Calculated properties

Formula & Space group & Method & Result \\
\hline
Cs2NaSbBr6 & Fm-3m & r2SCAN+rVV10 & max. NQR freq. (Br) 87.3 MHz \\
BaLaMnH6 & F-43m & r²SCAN & max. NQR freq. (H) 0.034 MHz \\
Sr2MgFeO6 & Fm-3m & r2SCAN+U & max. NQR freq. (O) 1.34 MHz \\
elpasolite Cs2NaLuCl6 & Fm-3m & r2SCAN+rVV10 & max. NQR freq. (Cl) 4.06 MHz \\